formula; symmetry; system; functional; remark; highest phonon wavenumber at q = 0 (without LO–TO splitting) [cm-1]
BSi2As; I-42d; biaxially strained by +1% in the (100) plane; DFT-PBEsol; without LO-TO splitting; 730